Calculated properties

HSE06 run on SrAgTeI (space group P4/nmm) finished: unit cell volume = 259.9 Å³, number of formula units Z = 2